Calculated properties

Formula & Symmetry & System & Functional & Remark & Work function [eV] \\
\hline
Mn2Be & I4/mcm & (332) surface & DFT (r2SCAN) & - & 4.24 \\
hexagonal Li$_{3}$Ag$_{3}$Sn(11-21) slab & P6$_{3}$/m, no. 176 & - & r²SCAN+rVV10 & - & 3.52 \\
tetragonal Nb$_{4}$MoGe$_{3}$(101) slab & I4/mcm, no. 140 & d$_{slab}$ = 4.5 Å & DFT (r2SCAN) & - & 4.40 \\
tetragonal Mg$_{4}$Ni(310) slab & I4/m, no. 87 & top layer Mg, then Mg & DFT (r2SCAN) & - & 3.30 \\
orthorhombic SrZn$_{2}$Al$_{5}$(100) slab & Immm, no. 71 & d$_{slab}$ = 10.4 Å & vdW-DF3-opt2 & - & 3.92 \\
cubic ZrCuZn$_{2}$(110) slab & Fm-3m, no. 225 & - & DFT (r2SCAN) & - & 4.19 \\
orthorhombic SrPd(110) slab & Cmcm, no. 63 & top layer Sr, then Pd & DFT (r2SCAN) & - & 2.19 \\
BaYb$_{2}$NiO$_{5}$ & - & slab model of the (100) surface, roughly 7 Å in thickness, outermost Ni sites occupied by Pt & DFT (PBEsol) & doubtful & 3.80 \\